Computed values

Crystal & Space group & Method & Result \\
\hline
Y2RuSn & Fm-3m & r2SCAN meta-GGA & volume of the unit cell (16 atoms) 371.7 Å³ \\
Ba2SnP2Te & Pnma & r²SCAN+rVV10 & cell volume V 799.9 Å³; number of atoms in the cell 24 \\
Mg14ZnSn & Amm2 & r2SCAN meta-GGA & unit-cell volume 703.4 Å³; number of atoms in the cell 32 \\
layered hexagonal MgMoN2 & - & r2SCAN meta-GGA & volume of the conventional unit cell (8 atoms) 77.19 Å³ \\